compound & space group & functional & remark & result \\
\hline
Rb3Nb(O2)4 & I-42m & r2SCAN meta-GGA & signs depend on the cell's orientation & electrons' part of the Pockels coefficient (r63) 0.45 pm/V; electrons' part of the Pockels coefficient (r41) 0.45 pm/V \\
Ga$_{2}$Te$_{3}$ & Imm2 & r²SCAN and r²SCAN+rVV10 & signs depend on the cell's orientation & electrons' part of the Pockels coefficient (r13) 9.91 pm/V; electrons' part of the Pockels coefficient (r51) 10.1 pm/V; electrons' part of the Pockels coefficient (r33) 4.21 pm/V; electrons' part of the Pockels coefficient (r42) -4.04 pm/V; electrons' part of the Pockels coefficient (r23) -4.03 pm/V \\
Ba$_{3}$Lu$_{4}$O$_{9}$ & R3 & r2SCAN meta-GGA & signs depend on the cell's orientation & electrons' part of the Pockels coefficient (r11) 0.49 pm/V; electrons' part of the Pockels coefficient (r33) 0.00 pm/V; electrons' part of the Pockels coefficient (r13) 0.02 pm/V; electrons' part of the Pockels coefficient (r51) 0.01 pm/V; electrons' part of the Pockels coefficient (r41) 0.00 pm/V; electrons' part of the Pockels coefficient (r22) 0.00 pm/V \\
high-temperature La$_{2}$WO$_{6}$ & - & r2SCAN meta-GGA & signs depend on the cell's orientation & electrons' part of the Pockels coefficient (r13) -0.21 pm/V; electrons' part of the Pockels coefficient (r33) -0.02 pm/V; electrons' part of the Pockels coefficient (r51) -0.21 pm/V; electrons' part of the Pockels coefficient (r23) -0.17 pm/V; electrons' part of the Pockels coefficient (r42) -0.16 pm/V \\
AgZnAsS3 & Cc & r2SCAN meta-GGA & signs depend on the cell's orientation & electrons' part of the Pockels coefficient (r33) 1.81 pm/V; electrons' part of the Pockels coefficient (r42) 0.21 pm/V; electrons' part of the Pockels coefficient (r31) -0.28 pm/V; electrons' part of the Pockels coefficient (r11) -1.45 pm/V; electrons' part of the Pockels coefficient (r62) 1.64 pm/V; electrons' part of the Pockels coefficient (r21) 1.60 pm/V \\
Al$_{2}$GeSe & I$\bar{4}$2d & r2SCAN meta-GGA & signs depend on the cell's orientation & electrons' part of the Pockels coefficient (r63) 2.35 pm/V; electrons' part of the Pockels coefficient (r41) 2.26 pm/V \\
Sr$_{4}$SbPO & I4mm & r²SCAN and r²SCAN+rVV10 & signs depend on the cell's orientation & electrons' part of the Pockels coefficient (r13) 0.37 pm/V; electrons' part of the Pockels coefficient (r33) -0.54 pm/V; electrons' part of the Pockels coefficient (r51) 0.38 pm/V \\
PrP$_{3}$O$_{9}$·3H$_{2}$O & P$\bar{6}$ & r2SCAN meta-GGA & signs depend on the cell's orientation & electrons' part of the Pockels coefficient (r22) 0.16 pm/V; electrons' part of the Pockels coefficient (r11) 0.06 pm/V \\
Mg$_{2}$TeS & R3m & r²SCAN and r²SCAN+rVV10 & signs depend on the cell's orientation & electrons' part of the Pockels coefficient (r13) 0.61 pm/V; electrons' part of the Pockels coefficient (r33) -0.98 pm/V; electrons' part of the Pockels coefficient (r51) 0.62 pm/V; electrons' part of the Pockels coefficient (r22) 0.58 pm/V \\
BaAgP$_{3}$O$_{9}$ & P2$_{1}$2$_{1}$2$_{1}$ & r2SCAN meta-GGA & signs depend on the cell's orientation & electrons' part of the Pockels coefficient (r41) -0.06 pm/V; electrons' part of the Pockels coefficient (r52) -0.06 pm/V; electrons' part of the Pockels coefficient (r63) -0.06 pm/V \\
MgGeAs$_{2}$ & I$\bar{4}$2d & r2SCAN meta-GGA & signs depend on the cell's orientation & electrons' part of the Pockels coefficient (r63) -5.38 pm/V; electrons' part of the Pockels coefficient (r41) -4.91 pm/V \\
LiIO3 & Pna21 & r2SCAN meta-GGA & signs depend on the cell's orientation & electrons' part of the Pockels coefficient (r33) 1.93 pm/V; electrons' part of the Pockels coefficient (r51) 2.31 pm/V; electrons' part of the Pockels coefficient (r23) 1.60 pm/V; electrons' part of the Pockels coefficient (r42) 1.86 pm/V; electrons' part of the Pockels coefficient (r13) 2.03 pm/V \\
Ag$_{3}$VSe$_{3}$S & R3m & r²SCAN and r²SCAN+rVV10 & signs depend on the cell's orientation & electrons' part of the Pockels coefficient (r13) 0.73 pm/V; electrons' part of the Pockels coefficient (r33) 1.13 pm/V; electrons' part of the Pockels coefficient (r51) 0.70 pm/V; electrons' part of the Pockels coefficient (r22) 0.10 pm/V \\
Ga$_{2}$Te$_{2}$Se & Cc & r²SCAN and r²SCAN+rVV10 & signs depend on the cell's orientation & electrons' part of the Pockels coefficient (r33) 6.20 pm/V; electrons' part of the Pockels coefficient (r11) 2.73 pm/V; electrons' part of the Pockels coefficient (r13) -2.35 pm/V; electrons' part of the Pockels coefficient (r51) -2.13 pm/V; electrons' part of the Pockels coefficient (r53) 1.76 pm/V; electrons' part of the Pockels coefficient (r31) 1.66 pm/V \\
chalcopyrite CaGeN$_{2}$ & - & r2SCAN meta-GGA & signs depend on the cell's orientation & electrons' part of the Pockels coefficient (r63) -1.17 pm/V; electrons' part of the Pockels coefficient (r41) -1.25 pm/V \\